According to hybrid DFT (HSE06), the point defect Ba_La in lanthanum-oxygen glass (40 at.% La and 60 at.% O) (remark: this method failed its lab check; a learned potential made the glass) has a site-to-site standard deviation of the ε(0/-1) transition level relative to the valence band maximum of 0.20 eV.

According to hybrid DFT (HSE06), P on O's site in amorphous HfO2 (remark: this method failed its lab check; a learned potential made the glass) has a site-to-site standard deviation of the ε(+1/0) transition level relative to the valence band maximum of 0.51 eV, a site-to-site standard deviation of the ε(0/-1) transition level relative to the valence band maximum of 0.33 eV and a site-to-site standard deviation of the ε(+1/-1) transition level relative to the valence band maximum of 0.39 eV.